First-principles data

DFT-r2SCAN run on rhombohedral Ba3Pd8Au [R3m] finished: interband ε2 (0.5 eV) = 39, interband ε2 (0.75 eV) = 32, interband ε2 (1 eV) = 17, interband ε2 (1.25 eV) = 15, interband ε2 (1.5 eV) = 15, interband ε2 (2 eV) = 18
r²SCAN+rVV10 run on RuSe [P4/nmm] finished: interband ε2 (3 eV) = 18, interband ε2 (5 eV) = 2.7
DFT-r2SCAN run on tetragonal LaMgRu2Ge2 [P4mm] finished: interband ε2 (0.5 eV) = 1.4, interband ε2 (0.75 eV) = 0.87, interband ε2 (1 eV) = 12, interband ε2 (1.25 eV) = 19, interband ε2 (1.5 eV) = 23, interband ε2 (2 eV) = 18
DFT-r2SCAN run on orthorhombic La3Ni [Pnma] finished: interband ε2 (0.5 eV) = 108, interband ε2 (0.75 eV) = 76, interband ε2 (1 eV) = 52, interband ε2 (1.25 eV) = 39, interband ε2 (1.5 eV) = 29, interband ε2 (2 eV) = 22
DFT-r2SCAN run on cubic Ti3SnB [Pm-3m] finished: interband ε2 (3 eV) = 16, interband ε2 (5 eV) = 13
DFT-r2SCAN run on tetragonal LaZnGa6 [P4/mmm] finished: interband ε2 (3 eV) = 21, interband ε2 (5 eV) = 6.6
DFT-r2SCAN run on hexagonal Y3Mg3PtAl2 [P-62m] finished: interband ε2 (3 eV) = 7.8, interband ε2 (5 eV) = 7.8
DFT-r2SCAN run on MgIn12Sn3 [P4/mmm] finished: interband ε2 (0.5 eV) = 211, interband ε2 (0.75 eV) = 105, interband ε2 (1 eV) = 62, interband ε2 (1.25 eV) = 46, interband ε2 (1.5 eV) = 33, interband ε2 (2 eV) = 17
DFT-r2SCAN run on TiCuGa2 [P4/mmm] finished: interband ε2 (0.5 eV) = 23, interband ε2 (0.75 eV) = 22, interband ε2 (1 eV) = 22, interband ε2 (1.25 eV) = 17, interband ε2 (1.5 eV) = 16, interband ε2 (2 eV) = 17
DFT-r2SCAN run on Ti10BSb6 [P-31m] finished: interband ε2 (3 eV) = 14, interband ε2 (5 eV) = 11
DFT-r2SCAN run on tetragonal YPd7Si2 [I4/mmm] finished: interband ε2 (3 eV) = 14, interband ε2 (5 eV) = 7.9
DFT-r2SCAN run on LaCu2Au4 [I4/mmm] finished: interband ε2 (3 eV) = 9.3, interband ε2 (5 eV) = 7.2
DFT-r2SCAN run on cubic SrMg3Cu [Pm-3m] finished: interband ε2 (0.5 eV) = 19, interband ε2 (0.75 eV) = 12, interband ε2 (1 eV) = 15, interband ε2 (1.25 eV) = 25, interband ε2 (1.5 eV) = 23, interband ε2 (2 eV) = 22
DFT-r2SCAN run on Y3HfPd12 [P4/mmm] finished: interband ε2 (3 eV) = 23, interband ε2 (5 eV) = 10
DFT-r2SCAN run on orthorhombic Y6Pt5Ag [Immm] finished: interband ε2 (3 eV) = 5.3, interband ε2 (5 eV) = 13
DFT-r2SCAN run on NdOs4B4 [P42/n] finished: interband ε2 (3 eV) = 19, interband ε2 (5 eV) = 12
DFT-r2SCAN run on monoclinic AgZn2Al6 [C2/c] finished: interband ε2 (0.5 eV) = 277, interband ε2 (0.75 eV) = 158, interband ε2 (1 eV) = 106, interband ε2 (1.25 eV) = 75, interband ε2 (1.5 eV) = 50, interband ε2 (2 eV) = 23
DFT-r2SCAN run on tetragonal Au2MnAl [P4/mmm] finished: interband ε2 (0.5 eV) = 37, interband ε2 (0.75 eV) = 28, interband ε2 (1 eV) = 26, interband ε2 (1.25 eV) = 29, interband ε2 (1.5 eV) = 34, interband ε2 (2 eV) = 24
DFT-r2SCAN run on Ca4Pd [I41/amd] finished: interband ε2 (3 eV) = 2.0, interband ε2 (5 eV) = 2.4
DFT-r2SCAN run on cubic Cu3AsS4 [P-43m] finished: interband ε2 (0.5 eV) = 26, interband ε2 (0.75 eV) = 13, interband ε2 (1 eV) = 5.8, interband ε2 (1.25 eV) = 4.2, interband ε2 (1.5 eV) = 4.8, interband ε2 (2 eV) = 6.8
DFT-r2SCAN run on tetragonal Ta2RhPt [P4/mmm] finished: interband ε2 (3 eV) = 16, interband ε2 (5 eV) = 12
DFT-r2SCAN run on tetragonal LaRhGe3 [I4mm] finished: interband ε2 (0.5 eV) = 33, interband ε2 (0.75 eV) = 32, interband ε2 (1 eV) = 28, interband ε2 (1.25 eV) = 26, interband ε2 (1.5 eV) = 36, interband ε2 (2 eV) = 22
DFT-r2SCAN run on rhombohedral Ir3Ga2S2 [R-3m] finished: interband ε2 (3 eV) = 10, interband ε2 (5 eV) = 11
DFT-r2SCAN run on rhombohedral Sc4MgZnGa2 [R-3m] finished: interband ε2 (0.5 eV) = 13, interband ε2 (0.75 eV) = 25, interband ε2 (1 eV) = 16, interband ε2 (1.25 eV) = 20, interband ε2 (1.5 eV) = 32, interband ε2 (2 eV) = 23